First-principles data

orthorhombic YZn3 in #62 was studied in r²SCAN, where its permittivity at 633 nm (ε1) equals -1.7 and its permittivity at 633 nm (ε2) equals 20.
cubic Ca3Ni4Zn4 in #217 was studied in r²SCAN, where its permittivity at 633 nm (ε1) equals -6.9 and its permittivity at 633 nm (ε2) equals 11.
MgCuZn11 in C2/m was studied in r²SCAN, where its permittivity at 633 nm (ε1) equals -25 and its permittivity at 633 nm (ε2) equals 27.
cubic MgZrFe4 in #216 was studied in r²SCAN, where its permittivity at 633 nm (ε1) equals -0.83 and its permittivity at 633 nm (ε2) equals 22.